{"compound": "Sr2Ti2O5", "space_group": "P4/mmm", "method": "r2SCAN+U", "net magnetic moment [μB/formula unit]": 0.00}